Simulation summary

We ran SevenNet-l3i5 (machine-learned potential) on rhombohedral Li₂NbOsS₆ (R3̄) and found that its volume of the conventional unit cell (hexagonal axes, Z = 3) is 535.7 Å³. We ran r²SCAN-L on monoclinic BiS₂Sc (C2/c) and found that its volume of the conventional unit cell (Z = 4) is 395.2 Å³ and its volume per atom is 24.70 Å³. We ran PBE on monoclinic Mg₃O₄Zn (C2/m) and found that its volume of the conventional unit cell is 155.7 Å³ and its number of formula units Z is 2. When 2H-silicon carbide (P6₃mc) is calculated with Tersoff (force field), the volume of the conventional unit cell (4 atoms) is 39.19 Å³.